According to r²SCAN, monoclinic aluminum niobate (AlNbO4) [C2/m, #12] has an electron DOS effective mass of 2.2 m_0, an effective density of states at the conduction band edge at 300 K of 8.3e+19 per cm³, an energy separation between the two lowest conduction bands of 0.03 eV, a hole eff. mass of 8.6 m_0, an effective hole mass for density of states calculations of 9.0 m_0 and an effective valence band density of states (300 K) of 6.8e+20 per cm³.
According to r²SCAN, hexagonal Al4Ta5 [P6_3/mcm, #193] has a bare plasma frequency ωpl of 2.77 eV, a Fermi-surface rms average of vF of 3.83 ×10⁵ m/s, a ρ·λ of 25.6 ×10⁻¹⁶ Ω m², a minimum plasma frequency of 2.55 eV, a largest principal plasma frequency of 3.17 eV and a ρλ along the most favorable axis of 21.1 ×10⁻¹⁶ Ω m².